Simulation summary

DFT-r2SCAN predicts that Li₂YPaSe₄ in P2/m has a hull distance of 38 meV per atom, an E_coh of 4.68 eV/atom, a D(EF) of 0.21 per eV per atom, an unenhanced Sommerfeld coefficient γ of 4.00 mJ/(mol K²), a ρ of 5.75 g/cm³ and a formation energy with SOC of -1.705 eV/atom.
DFT-r2SCAN predicts that Ti₂CuBi₃ in P4̄m2 has a hull distance of 124 meV per atom, an E_coh of 3.39 eV/atom, a D(EF) of 0.67 per eV per atom, an unenhanced Sommerfeld coefficient γ of 9.48 mJ/(mol K²), a ρ of 10.04 g/cm³ and a formation energy with SOC of -0.005 eV/atom.
r2SCAN+rVV10 gives Sr₄As₂N in I4/mmm a hull distance of 75 meV per atom, an E_coh of 3.81 eV/atom, a D(EF) of 0.48 per eV per atom, an unenhanced Sommerfeld coefficient γ of 7.91 mJ/(mol K²) and a ρ of 4.39 g/cm³.
DFT-r2SCAN predicts that Ba₂Pd₃Al₉ in C2/c has a hull distance of 79 meV per atom, an E_coh of 3.99 eV/atom, a D(EF) of 0.22 per eV per atom, an unenhanced Sommerfeld coefficient γ of 7.4 mJ/(mol K²) and a ρ of 5.20 g/cm³.